First-principles data

| formula | symmetry | theory | result |
|---|---|---|---|
| VCoB₃ | Cmcm | r²SCAN | unit cell volume 154.0 Å³; number of atoms in the cell 20; volume per atom 7.700 Å³ |
| Ta₂Co₂AlSb | I4̄2d | r²SCAN | unit cell volume 393.4 Å³; number of atoms in the cell 24 |